Simulation summary

orthorhombic Hg3Se2Te in Pmm2, #25; PBEsol; cell volume V 367.8 Å³; number of atoms in the cell 12; volume per atom 30.65 Å³
tetragonal Mn-Co compound MnCo5 in P4/mmm, #123; MEAM (force field); unit cell volume 67.08 Å³; number of atoms in the cell 6; volume per atom 11.18 Å³
NaLiAl2O4 in P2/m; r2SCAN; volume of the unit cell 70.40 Å³; number of atoms in the cell 8
tetragonal AlKO4Si in I-4, #82; SevenNet-0+D3(BJ) (machine-learned potential); conventional cell volume 215.2 Å³; number of formula units Z 2
trigonal Cs3FH2 in P-3m1, #164; PBEsol; cell volume V 172.9 Å³; number of formula units Z 1
ScNiB3 in Cmcm; r2SCAN; unit cell volume (20 atoms) 183.0 Å³
rhombohedral CdN2Si in R3m, #160; PBE+D3(BJ); volume of the conventional unit cell (hexagonal axes) 146.3 Å³; number of formula units Z 3
ScAlAs2 in P4/mmm; WC; volume of the unit cell 77.47 Å³; number of atoms in the cell 4
GeH3AsO6 in P1; r2SCAN+rVV10; volume of the conventional unit cell 96.36 Å³; number of atoms in the cell 11
tetragonal Sm-Cu-In compound Sm2Cu2In in P4/mbm, #127; r2SCAN; unit cell volume 220.1 Å³; number of formula units Z 2
trigonal AsNbO6Sn in P312, #149; PBEsol; conventional cell volume (Z = 1) 105.9 Å³
3R-MoSe2; rVV10; volume of the conventional unit cell (hexagonal axes) 191.5 Å³; number of atoms in the cell 9; volume per atom 21.28 Å³
Ti2NbN3 in C2/m; PBE; unit-cell volume (24 atoms) 240.1 Å³; volume per atom 10.01 Å³
tetragonal GeInLiTe4 in I-4, #82; r2SCAN+rVV10; cell volume (14 atoms) 471.4 Å³; volume per atom 33.67 Å³
SnB3O6 in P2; r2SCAN; unit cell volume (20 atoms) 241.6 Å³
monoclinic calcium iron tantalum oxide (Ca2FeTaO6) in P21/c, #14; r2SCAN+U; volume of the conventional unit cell (Z = 2) 234.0 Å³